Computed values

According to HSE06, Co(VO)2(PO4)2 in #14 has a sizes of the largest moments within atomic spheres (Co) of 2.62 μB and a sizes of the largest moments within atomic spheres (V) of 0.74 μB.

At the HSE06 level, Ni5SnO4(BO3)2 in #62 shows a sizes of the largest moments within atomic spheres (Ni) of 1.71 μB and a sizes of the largest moments within atomic spheres (O) of 0.12 μB.

According to HSE06, ZnNiCoO(PO4)2 in #62 has a sizes of the largest moments within atomic spheres (Co) of 2.19 μB, a sizes of the largest moments within atomic spheres (Ni) of 1.67 μB and a sizes of the largest moments within atomic spheres (O) of 0.25 μB.

According to HSE06, Tl3Zn2NiF9 in #164 has a sizes of the largest moments within atomic spheres (Ni) of 1.77 μB.